Simulation summary

1. Ti2Zr2O (space group P4/mmm): r2SCAN cell volume V (Z = 1) 83.46 Å³